crystal  space group  functional  remark  net magnetic moment μ [μ_B/atom]
Sc3VN4  Cmmm  WC  -  0.12
Fe4CoAl2  R-3m, #166  DFT (r2SCAN)  -  1.54
ReGa3  P4_2/mnm, #136  DFT (r2SCAN)  -  0.00
NaAg3VSe4  P-43m, #215  r2SCAN+rVV10  -  0.11
Na2Co(NO3)4  P2_1/c, #14  r2SCAN+U  -  0.16
Mg8Ni3Mn2O13  Cm, #8  r2SCAN+U  the magnetic order is undecided  0.08
CaRh4O8  R-3m, #166  DFT (r2SCAN)  -  0.00
Zn2SnSiN4  Pmn2_1, #31  DFT (r2SCAN)  -  0.00